r2SCAN+rVV10 gives a film of Cu(110) (Fm-3m) on ZnPtF6(01-12) (R-3) a minimum interfacial distance of 1.91 Å and an interfacial dipole shift of -2.17 eV.

r2SCAN gives Zr2AuGa3 (Cm, No. 8) a C11 of 197 GPa, a C12 of 112 GPa, a C13 of 61.9 GPa, a C22 of 185 GPa, a C23 of 123 GPa and a C33 of 201 GPa.

r2SCAN with HSE06 band edges predicts that a zinc self-interstitial (Zn_i) in Mg5ZnO6 (C2/m, No. 12) (remark: further charges may be stable) has a zero-phonon line for hole capture in charge state +1 of 3.88 eV, a structural relaxation energy after a defect of charge +1 captures a hole of 1.19 eV, an average phonon energy ⟨ħω⟩ for hole trapping at a defect of charge +1 of 74 meV, a lower bound on the Huang–Rhys factor S for hole capture in charge state +1 of 15.9, a classical hole capture barrier from the configuration coordinate diagram (initial charge +1) of 1.53 eV and a vertical emission energy for radiative hole capture by the +1 state of 2.70 eV.

r2SCAN gives the (10-10) surface of WRe2Os2C2 (P6_3/mmc, No. 194) a surface energy σ of 3.62 J/m2.

r2SCAN predicts that Ca2NBr (calcium nitride bromide) (R-3m, No. 166) has a Ca c-axis RMS displacement at 298 K of 0.085 Å, a root-mean-square displacement of calcium perpendicular to the c axis at 298 K of 0.085 Å, a N c-axis RMS displacement at 298 K of 0.093 Å, a root-mean-square displacement of nitrogen perpendicular to the c axis at 298 K of 0.084 Å, a Br c-axis RMS displacement at 298 K of 0.097 Å and a root-mean-square displacement of bromine perpendicular to the c axis at 298 K of 0.099 Å.

r2SCAN gives LaYMg6 (P-6m2, No. 187) a C_abs/V of a small sphere in water (400–700 nm) of 23 μm²/μm³ and a C_abs/V of a small sphere in water (700–1350 nm) of 5.3 μm²/μm³.

r2SCAN predicts that TiMoB4 (Immm, No. 71) has a CIE L* of 85, a redness (a*) of -2, a b* (CIELAB color) of 11 and a metric chroma C*ab of 12.

PBEsol gives TaC (tantalum monocarbide) (P6_3/mmc, No. 194) a modulus of rigidity of 185 GPa and a Young's modulus of 465 GPa. As measured, TaC (B1, Fm-3m) has a shear modulus of 220 GPa (300 K). As measured, TaC (Fm-3m) has a Young's modulus of 550 GPa.